Computed values

According to DFT (r2SCAN), Zn2Cu2Ca3Si4 (space group Immm) has a second-order elastic constant C44 of 63.5 GPa, a second-order elastic constant C55 of 41.9 GPa and a second-order elastic constant C66 of 41.9 GPa.